{"compound": "Ba₂SiSb₄", "space_group": "I4̄2d, No. 122", "system": "temperature: 300, bands: hse06, carriers: holes, doping: 19", "method": "AMSET without the carriers' screening of phonons (r2SCAN's bands fitted to HSE06's, with spin-orbit coupling)", "AMSET hole drift mobility at T = 300 K [cm²/Vs]": 25, "AMSET hole mobility along the second-best axis at 300 K [cm²/Vs]": 30, "fraction of hole scattering due to polar phonons in the pure crystal at 300 K [%]": 98, "polar optical phonon scattering rate of holes in the pure crystal at 300 K [per ps]": 91.8, "AMSET carrier mobility at a p-type doping level of 10¹⁹ cm⁻³ and T = 300 K [cm²/Vs]": 23, "hole conductivity σp from AMSET (10¹⁹ holes/cm³, 300 K) [S/cm]": 36}